DFT results

We ran r2SCAN on Mg8ZnAl2 (Immm) and found that its reflectivity at 450 nm is 84 %, its reflectivity at 550 nm is 83 %, its reflectivity at 633 nm is 81 % and its reflectivity at 650 nm is 81 %. We ran r2SCAN on Ba2PdCmO6 (Fm-3m) and found that its reflectivity at 450 nm is 19 %, its reflectivity at 550 nm is 11 %, its reflectivity at 633 nm is 11 % and its reflectivity at 650 nm is 12 %. We ran r2SCAN on YNi3Cu9 (C2/m, No. 12) and found that its reflectivity at 450 nm is 58 %, its reflectivity at 550 nm is 61 %, its reflectivity at 633 nm is 62 % and its reflectivity at 650 nm is 62 %. When La2CoRhN (P4/mmm, No. 123) is calculated with r2SCAN, the reflectivity at 450 nm is 49 %, the reflectivity at 550 nm is 52 %, the reflectivity at 633 nm is 55 % and the reflectivity at 650 nm is 55 %. We ran r2SCAN on BaAgAu2Si (P4/mmm, No. 123) and found that its reflectivity at 450 nm is 40 %, its reflectivity at 550 nm is 42 %, its reflectivity at 633 nm is 45 % and its reflectivity at 650 nm is 46 %. We ran r2SCAN on La2AgSn2 (P4/mbm, No. 127) and found that its reflectivity at 450 nm is 45 %, its reflectivity at 550 nm is 47 %, its reflectivity at 633 nm is 48 % and its reflectivity at 650 nm is 47 %. When Ba2AgSn6 (P-3m1, No. 164) is calculated with r2SCAN, the reflectivity at 450 nm is 60 %, the reflectivity at 550 nm is 61 %, the reflectivity at 633 nm is 61 % and the reflectivity at 650 nm is 61 %. When Ca4Pt (Pm-3m, No. 221) is calculated with r2SCAN, the reflectivity at 450 nm is 50 %, the reflectivity at 550 nm is 67 %, the reflectivity at 633 nm is 70 % and the reflectivity at 650 nm is 71 %.